First-principles data

formula  space group  functional  result
Y3Al4Ge2  P-62m  r²SCAN  energy above the convex hull 38 meV atom⁻¹; cohesive energy 4.47 eV atom⁻¹; N(E_F) 0.43 per eV per atom; bare Sommerfeld coefficient 9.09 mJ/(mol K²); ρ 4.73 g cm⁻³
Ba6Pt2N  P21/c  r²SCAN  energy above the convex hull 73 meV atom⁻¹; cohesive energy 3.76 eV atom⁻¹; N(E_F) 0.73 per eV per atom; bare Sommerfeld coefficient 15.48 mJ/(mol K²); ρ 6.19 g cm⁻³; ΔE_f with SOC -0.579 eV atom⁻¹
Cs2Pd3Te4  Fmmm  r2SCAN+rVV10  entropy of lattice vibrations at 50 K 93.6 J/(mol K); entropy of lattice vibrations at 100 K 200.7 J/(mol K); entropy of lattice vibrations at 200 K 338.4 J/(mol K); entropy of lattice vibrations at 298 K 424.8 J/(mol K); entropy of lattice vibrations at 600 K 579.6 J/(mol K); entropy of lattice vibrations at 1000 K 693.0 J/(mol K)
TaV2W2  R-3m  r²SCAN  energy above the convex hull 95 meV atom⁻¹; cohesive energy 6.69 eV atom⁻¹; N(E_F) 1.05 per eV per atom; bare Sommerfeld coefficient 12.35 mJ/(mol K²); ρ 14.12 g cm⁻³; ΔE_f with SOC -0.032 eV atom⁻¹